{"compound": "Ca-Mg-Cu compound Ca₃Mg₇Cu₂", "space_group": "No. 166", "method": "r²SCAN", "main component V_zz of the EFG tensor at Cu [×10²¹ V/m²]": -0.69, "EFG asymmetry parameter η at the Cu site": 0.00, "magnitude of e²qQ/h at the Cu site [MHz]": 3.65, "highest Cu NQR frequency [MHz]": 1.83}
{"compound": "silver tin arsenide AgSn₂As₃", "space_group": "No. 9", "system": "temperature: 600 K", "method": "r²SCAN+rVV10", "remark": "metallic, and in good metals electrons carry most of the heat; the lattice part leaves out scattering by electrons, so may be too high", "κ_L along a [W m⁻¹ K⁻¹]": 1.5, "b-direction phonon thermal conductivity k_ph [W m⁻¹ K⁻¹]": 1.4, "κ_L along c [W m⁻¹ K⁻¹]": 1.5}
{"compound": "Sr2MgCrN4", "space_group": "Pmmn", "method": "r²SCAN", "hole effective mass along the b axis [m0]": 1.3, "m_h* (∥ c) [m0]": 2.3, "hole effective mass along the a axis [m0]": 3.7}
{"compound": "CdSb₂Se₄", "space_group": "No. 12", "method": "r²SCAN+rVV10", "closest Sb–Se contact distance [Å]": 2.66, "closest Cd–Se contact distance [Å]": 2.80}
{"compound": "Ca2FePt2", "space_group": "Immm", "method": "r²SCAN", "resistivity × MFP, worst axis [×10⁻¹⁶ Ω m²]": 36.9}
{"compound": "Mg-Rh-Bi compound Mg₂Rh₃Bi", "space_group": "No. 164", "method": "r²SCAN", "main component V_zz of the EFG tensor at Mg [×10²¹ V/m²]": 0.20, "EFG asymmetry parameter η at the Mg site": 0.00, "magnitude of e²qQ/h at the Mg site [MHz]": 0.953, "highest Mg NQR frequency [MHz]": 0.286, "main component V_zz of the EFG tensor at Bi [×10²¹ V/m²]": -1.73, "EFG asymmetry parameter η at the Bi site": 0.00}
{"compound": "ordered Mg₀.₇₅Zn₀.₂₅O", "space_group": "No. 221", "system": "V_O center, Wyckoff position 3d (0.5, 0, 0), growth conditions most favorable for the defect", "method": "r²SCAN with HSE06 band edges", "remark": "further charges may be stable", "E_form (E_F at midgap) [eV]": 2.39}
{"compound": "Cr₂O₂(PO₄)(P₂O₇)", "space_group": "No. 14", "method": "r²SCAN+U", "electronic density of states at the Fermi level N(E_F) [per eV per atom]": 0.14}